Simulation summary

PBEsol predicts that Cd3AsCl3 (Pm) has a GH of 6.40 GPa, a Hill-averaged Young's modulus of 16.94 GPa, a Poisson's ratio from the Hill-averaged bulk and shear moduli of 0.323, an aggregate compressional wave velocity VP of 2.498 km/s and a transverse wave speed cT in a polycrystalline solid of 1.279 km/s.

PET-OMat-S (machine-learned potential) predicts that GaCoFeHf (F-43m) has a GH of 98.03 GPa, a Hill-averaged Young's modulus of 247.0 GPa, a C11 of 304.0 GPa, a C12 of 105.3 GPa, a C44 of 97.14 GPa and a Poisson's ratio from the Hill-averaged bulk and shear moduli of 0.260.

PET-OMat-S (machine-learned potential) gives Ni5IrWTa (Amm2) a GH of 100.7 GPa, a Hill-averaged Young's modulus of 266.1 GPa, a Poisson's ratio from the Hill-averaged bulk and shear moduli of 0.322, an aggregate compressional wave velocity VP of 5.235 km/s, a transverse wave speed cT in a polycrystalline solid of 2.685 km/s and an elastic Debye temperature θD of 384.4 K.

PBEsol gives Cs2WO2S2 (C2/c) a GH of 5.62 GPa, a Hill-averaged Young's modulus of 14.80 GPa, a maximum zone-centre phonon frequency ω_max of the modelled cell of 886.6 cm^-1, a Poisson's ratio from the Hill-averaged bulk and shear moduli of 0.316, an aggregate compressional wave velocity VP of 2.142 km/s and a transverse wave speed cT in a polycrystalline solid of 1.110 km/s.

PET-OMAD-S (machine-learned potential) predicts that ZrS2 (zirconium disulfide) (C2/m) has a GH of 31.83 GPa, a Hill-averaged Young's modulus of 79.51 GPa, a Poisson's ratio from the Hill-averaged bulk and shear moduli of 0.249, an aggregate compressional wave velocity VP of 4.944 km/s, a transverse wave speed cT in a polycrystalline solid of 2.858 km/s and an elastic Debye temperature θD of 336.8 K.

HSE06 gives TaRuO4 (I4_1md) a GH of 102.0 GPa, a Hill-averaged Young's modulus of 270.4 GPa, a C11 of 574.6 GPa, a C12 of 34.12 GPa, a C13 of 197.2 GPa and a C33 of 328.4 GPa.

MACE-MPA-0 (machine-learned potential) predicts that AuNiRu4 (P4/mmm) has a GH of 92.96 GPa, a Hill-averaged Young's modulus of 240.1 GPa, a C11 of 365.6 GPa, a C12 of 88.48 GPa, a C13 of 143.2 GPa and a C33 of 255.0 GPa.

MACE-MPA-0 (machine-learned potential) gives Co3Ni2 (R-3m) a GH of 107.1 GPa, a Hill-averaged Young's modulus of 274.6 GPa, a C11 of 375.2 GPa, a C12 of 139.4 GPa, a C13 of 114.2 GPa and a C33 of 397.8 GPa.